Formula & Space group & System & Method & Remark & Metastable E(−4/−3) - E_VBM [eV] \\
\hline
ordered Hf0.5Zr0.5O2 & Pc, No. 7 & vacant zirconium site neighboring substitutional silicon on the hafnium site (Va_Zr–Si_Hf), chemically ordered alloy & r²SCAN & Si_Hf–v_Zr(-4) may not be converged; Si_Hf–v_Zr can rearrange into a lower defect & 0.82 \\